Sn4In3Mg (P4/mmm)
functional: r2SCAN
zz component of the Mg electric-field-gradient tensor in its principal axis system: -0.01 ×10²¹ V/m²

InAu2PdCo (P3m1), +1% uniaxial deformation along [0001]
functional: PET-OMat-S (machine-learned potential)
total energy per atom referenced to zero strain: 0.780 meV per atom
σ (uniaxial, tension positive): 1.255 GPa

SrNa2SiO4 (I-42m)
functional: PBEsol
frequency of the lowest Γ-point optical mode (negative values denote imaginary frequencies): 76.24 cm⁻¹
mean high-frequency relative permittivity: 2.949
directionally averaged long-wavelength refractive index: 1.717
refractive index difference ne − no: 0.059

Cd3BeTe4 (P-43m)
functional: r2SCAN+rVV10
bulk modulus K: 46 GPa

CrV2B2 (P4/mbm)
functional: r2SCAN
V local moment: -0.25 Bohr magnetons
Cr local moment: 0.65 Bohr magnetons

CrF2 (P21/c), T = 300 K
functional: r2SCAN+U
median velocity of phonons carrying heat along the worst-conducting direction: 1.4 km s⁻¹
τ_median of heat carriers along the axis of smallest κ: 3.5 ps

beta-Li3PO4, substitutional Mg impurity at the Li site (MgLi), 2a site at x = 0, y = 0.16, z = 0, growth conditions giving the lowest defect formation energy
functional: r2SCAN with HSE06 band edges
E_f(q = +1, EF = E_VBM): -3.62 eV
E_f(q = 0, EF = E_VBM): 3.37 eV
E_f(q = -1, EF = E_VBM): 11.34 eV

OsZr5 (C2/m)
functional: r2SCAN, from the optical spectrum
intraband plasma frequency: 3.92 eV

AuLi2Sb (F-43m)
functional: PET-MAD-S 1.6 (machine-learned potential)
ΔEf: -0.6 eV/atom

Hg2ZnS3 (Cmc21), S on Hg's site, in the growth that favours it most
functional: r2SCAN with HSE06 band edges
remark: further charges may be stable
formation energy ΔEf with the Fermi level at the center of the bandgap: 1.59 eV

VCrMg14O16 (Pmmm)
functional: r2SCAN+U
maximum sphere-projected spin moment: 3.14 Bohr magnetons

AgK2As (Cmcm)
functional: r2SCAN+rVV10
powder SHG coefficient: 0.00 pm/V
maximum SHG coefficient d for parallel pump and harmonic polarizations: 0.00 pm/V